With G0W0@r2SCAN, we obtain for Mn$_{2}$FeRuO$_{6}$ [#146] (start: r²SCAN) a CBM spin splitting (G0W0, r²SCAN starting point) of 2.01 eV and a valence band edge spin splitting (G0W0 on r2SCAN) of 0.84 eV.